| crystal | symmetry | system | theory | formation energy [eV per atom] |
|---|---|---|---|---|
| SrPbCdO2Br2 | Cm | - | HSE06 | -1.66 |
| GaAlO3 | C2/m | random alloy | r2SCAN | -2.68 |
| BaMn2O4 | I41/a | - | r2SCANh | -2.37 |
| beryllium diphosphide (BeP2) | C2/c | - | HSE06 | -0.41 |
| Sc6Pd5Zn | Cmmm | - | r2SCAN | -0.82 |
| Ru2Pd3Sb5 | Pnma | - | r2SCAN+rVV10 | -0.33 |
| MgZrAs2Se6 | Pm | - | r2SCAN+rVV10 | -0.79 |
| KZnAsO4 | I-4 | - | r2SCAN+rVV10 | -1.71 |
| Si31P2Se31S32 | P1 | - | vdW-DF3-opt2 | -0.48 |
| Li2Cr2O7·2H2O | C2/c | - | r2SCAN | -1.66 |
| VPd2Au | Fmmm | - | PET-OMat-S (machine-learned potential) | -0.22 |
| Rh3Te2 | P21/m | - | r2SCAN | -0.31 |